Simulation summary

crystal & space group & case & functional & remark & result \\
\hline
AgAuPtY & I-4m2 & uniaxial strain ε = -0.5% along [001] & DFT-LDA & - & density of states within about 0.2 eV of the Fermi energy 0.344 states/eV per atom; mean Fermi speed 5.861 10⁵ m/s; strain energy per atom 0.218 meV per atom; uniaxial normal stress (compression negative) -0.641 GPa \\
Cu2Au2Ag & C2/c & -0.75% biaxial strain in the (001) plane & hybrid DFT (HSE06) & - & density of states within about 0.2 eV of the Fermi energy 0.216 states/eV per atom; strain energy per atom 0.996 meV per atom; direction-averaged in-plane stress σip (positive for tension) -1.535 GPa \\
AuPt2 & P-3m1 & - & DFT (PBEsol) & - & density of states within about 0.2 eV of the Fermi energy 1.172 states/eV per atom; mean Fermi speed 4.171 10⁵ m/s; unscreened plasma energy averaged over polarisation directions 6.989 eV; in-plane Drude plasma frequency 7.358 eV; Drude plasma energy ħω_p along the c axis 6.188 eV; directionally averaged resistivity–mean free path product 5.662 10⁻¹⁶ Ω m² \\
VFeCoGa & F-43m & -1.6% biaxial strain in the (001) plane & DFT (r2SCAN) & - & density of states within about 0.2 eV of the Fermi energy 0.579 states/eV per atom; mean Fermi speed 1.810 10⁵ m/s; spin polarization near the Fermi level 74.38 %; max. atomic spin moment ms 0.993 Bohr magnetons; strain energy per atom 2.996 meV per atom; direction-averaged in-plane stress σip (positive for tension) -2.423 GPa \\
Au4Ti & I4/m & uniaxial strain ε = -1.5% along [110] & DFT (PBEsol) & doubtful: the average over energy may be far from the value at the Fermi level itself, and can even change the other way & density of states within about 0.2 eV of the Fermi energy 0.703 states/eV per atom \\
Nb4Ga3 & P6/mmm & - & DFT (PBEsol) & - & density of states within about 0.2 eV of the Fermi energy 0.842 states/eV per atom; shear modulus (VRH average) 78.70 GPa; polycrystalline Young's modulus (Hill) 205.3 GPa; elastic constant C11 265.2 GPa; elastic constant C12 143.0 GPa; elastic constant C13 103.4 GPa \\
Mo5Al2 & R-3m & - & DFT (PBEsol) & - & density of states within about 0.2 eV of the Fermi energy 0.891 states/eV per atom \\
SnSiGe2 & Pm & uniaxial strain ε = +2% along [010] & r2SCAN+SOC & - & density of states within about 0.2 eV of the Fermi energy 0.023 states/eV per atom; strain energy per atom 3.408 meV per atom; uniaxial normal stress (compression negative) 2.152 GPa \\